Simulation summary

- monoclinic RhGeS3 in P2_1/m, #11: r2SCAN+rVV10 real part of the relative permittivity at 633 nm 9.0, Im(ε) at 633 nm 15
- TiNiP2 in Pnma: DFT (r2SCAN) real part of the relative permittivity at 633 nm 3.6, Im(ε) at 633 nm 18